compound; symmetry; theory; result
tetragonal CrRh₂Sn; I4/mmm; GGA-PBEsol; conventional cell volume (Z = 2) 117.7 Å³
tetragonal YAu₈; I4/mmm; r²SCAN; "conventional cell volume 333.9 Å³; number of atoms in the cell 18"
cubic CeAgCd₂; Fm3̄m; SevenNet-0 (machine-learned potential); "conventional cell volume 379.2 Å³; number of atoms in the cell 16"
cubic W; Pm3̄n; BEEF-vdW; "conventional cell volume 131.5 Å³; number of atoms in the cell 8"
Rb4AuBr3; Cmmm; MACE-MPA-0 (machine-learned potential); conventional cell volume (Z = 2) 676.4 Å³
trigonal CsAlAsH; P3m1; TPSS; "conventional cell volume (Z = 1) 99.93 Å³; volume per atom 24.98 Å³"
cubic Zr₂₆FeP₂₇; Fm3̄m; GGA-PBEsol; "conventional cell volume 3845 Å³; number of atoms in the cell 216; volume per atom 17.80 Å³"
hexagonal ErPt₂Al₃; P6/mmm; r²SCAN; "conventional cell volume 415.7 Å³; number of atoms in the cell 24"